At the r2SCAN+D4 level, NOF (nitrosyl fluoride) in P212121, no. 19 shows a cell volume of 169.0 Å³ and a number of atoms in the cell of 12.
According to GGA-PBEsol, Cd2 Mg2 S1 Se3 in Imm2, no. 44 has a volume of the conventional unit cell of 331.4 Å³, a number of formula units Z of 2 and a volume per atom of 20.71 Å³.
At the GGA-PBEsol level, In2 O6 Sc1 Y1 in R3, no. 146 shows a unit cell volume (hexagonal axes) of 385.3 Å³ and a number of atoms in the cell of 30.
At the r²SCAN level, Mo2 Nb1 Ti2 in R-3m, no. 166 shows a cell volume (hexagonal axes, Z = 3) of 246.4 Å³.
At the GGA-PBEsol level, Au1 Ir1 Mn1 Pt1 in Pmmm, no. 47 (remark: not the ground state) shows a unit cell volume (4 atoms) of 58.79 Å³.
At the r2SCAN+U level, CrTcO4 in P21/c shows a unit cell volume (Z = 2) of 124.4 Å³.
At the r²SCAN level, Ge1 Mg1 N4 Si2 in I-4, no. 82 shows a unit-cell volume (16 atoms) of 182.3 Å³ and a volume per atom of 11.39 Å³.
At the GGA-PBEsol level, Ba2 In1 Sb1 Se5 in Cmc21, no. 36 shows a volume of the unit cell (36 atoms) of 1052 Å³.